{"compound": "Se67Te12Sb11Ge10 glass", "method": "r²SCAN+rVV10", "remark": "a learned potential made the glass", "density [g/cm³]": 4.73}
{"compound": "CuZn2WO6", "space_group": "P1, No. 1", "method": "hybrid DFT (HSE06)", "sizes of the largest moments within atomic spheres (Cu) [μB]": 0.75}